crystal	space group	functional	result
In8Sb	#139	r2SCAN	product of resistivity and electron mean free path along the least favourable axis 10.8 ×10⁻¹⁶ Ω m²
Ca2Ag4Zn5	#69	r2SCAN	product of resistivity and electron mean free path along the least favourable axis 15.0 ×10⁻¹⁶ Ω m²
Ba4BiP2	I-42d	r2SCAN+rVV10	product of resistivity and electron mean free path along the least favourable axis 51.8 ×10⁻¹⁶ Ω m²; charge-current spin polarization Pj -3 %
Pd6Zn5Al	Immm	r2SCAN	product of resistivity and electron mean free path along the least favourable axis 15.7 ×10⁻¹⁶ Ω m²
Mn6Ge2N	#115	r2SCAN	product of resistivity and electron mean free path along the least favourable axis 103 ×10⁻¹⁶ Ω m²
Sc2Mg2Ag2AuZn	#115	r2SCAN	product of resistivity and electron mean free path along the least favourable axis 12.6 ×10⁻¹⁶ Ω m²
HoB2C2	#127	r2SCAN	product of resistivity and electron mean free path along the least favourable axis 15.5 ×10⁻¹⁶ Ω m²
BaAu2GaAl	#119	r2SCAN	product of resistivity and electron mean free path along the least favourable axis 24.5 ×10⁻¹⁶ Ω m²
Mg3In13	#38	r2SCAN	product of resistivity and electron mean free path along the least favourable axis 13.3 ×10⁻¹⁶ Ω m²
La3Ga2Al9	#71	r2SCAN	product of resistivity and electron mean free path along the least favourable axis 24.6 ×10⁻¹⁶ Ω m²
ordered TiGe0.25Si1.75	#24	r2SCAN	product of resistivity and electron mean free path along the least favourable axis 15.3 ×10⁻¹⁶ Ω m²
ScTaIr2	#6	r2SCAN	product of resistivity and electron mean free path along the least favourable axis 16.7 ×10⁻¹⁶ Ω m²
Zn2SnSb2	#108	r2SCAN+rVV10	product of resistivity and electron mean free path along the least favourable axis 48.5 ×10⁻¹⁶ Ω m²
Ba5Au5Zn2	#12	r2SCAN	product of resistivity and electron mean free path along the least favourable axis 28.4 ×10⁻¹⁶ Ω m²
Hf8MnCo2	C2/m	r2SCAN	product of resistivity and electron mean free path along the least favourable axis 23.3 ×10⁻¹⁶ Ω m²
Sc4GaTe2Se	#10	r2SCAN	product of resistivity and electron mean free path along the least favourable axis 30.8 ×10⁻¹⁶ Ω m²
La4Sn5Si2	#10	r2SCAN	product of resistivity and electron mean free path along the least favourable axis 48.0 ×10⁻¹⁶ Ω m²
FeRu3	Pmmn	r2SCAN	product of resistivity and electron mean free path along the least favourable axis 15.8 ×10⁻¹⁶ Ω m²
tin ditelluride	#166	r2SCAN+rVV10	product of resistivity and electron mean free path along the least favourable axis 44.1 ×10⁻¹⁶ Ω m²
Y3Zn4Ge4	#71	r2SCAN	product of resistivity and electron mean free path along the least favourable axis 26.4 ×10⁻¹⁶ Ω m²
Ag4Au3	#71	r2SCAN	product of resistivity and electron mean free path along the least favourable axis 11.6 ×10⁻¹⁶ Ω m²
MnPt8Zn2	#12	r2SCAN	product of resistivity and electron mean free path along the least favourable axis 21.0 ×10⁻¹⁶ Ω m²
Ag2Au5Sb	#65	r2SCAN	product of resistivity and electron mean free path along the least favourable axis 15.9 ×10⁻¹⁶ Ω m²
La2ScAlO	P4/mmm	r2SCAN	product of resistivity and electron mean free path along the least favourable axis 22.9 ×10⁻¹⁶ Ω m²
ScHfRuRh	#99	r2SCAN	product of resistivity and electron mean free path along the least favourable axis 31.2 ×10⁻¹⁶ Ω m²
Ir2AuSn4	R-3m	r2SCAN	product of resistivity and electron mean free path along the least favourable axis 26.8 ×10⁻¹⁶ Ω m²
AuInSb	#156	r2SCAN+rVV10	product of resistivity and electron mean free path along the least favourable axis 9.12 ×10⁻¹⁶ Ω m²
ThCr2Si2-type LaPd2As2	-	r2SCAN	product of resistivity and electron mean free path along the least favourable axis 21.8 ×10⁻¹⁶ Ω m²
SrNi3Sn2	#194	r2SCAN	product of resistivity and electron mean free path along the least favourable axis 84.1 ×10⁻¹⁶ Ω m²
Mg3Ti3In2	#38	r2SCAN	product of resistivity and electron mean free path along the least favourable axis 38.7 ×10⁻¹⁶ Ω m²; charge-current spin polarization Pj -34 %
Zr8Pd3Au	#123	r2SCAN	product of resistivity and electron mean free path along the least favourable axis 30.5 ×10⁻¹⁶ Ω m²
Ba2Pd4BiAs3	P-4m2	r2SCAN	product of resistivity and electron mean free path along the least favourable axis 72.1 ×10⁻¹⁶ Ω m²